orthorhombic HoAlO₃ (Pnma, orthorhombic)
functional: DFT (r2SCAN)
STH binding energy: 0.47 eV
position of the hole polaron level relative to the valence band edge: 1.73 eV

Rb2TeO2F4 (I4/mmm)
functional: r²SCAN+rVV10
STH binding energy: 1.22 eV
position of the hole polaron level relative to the valence band edge: 2.84 eV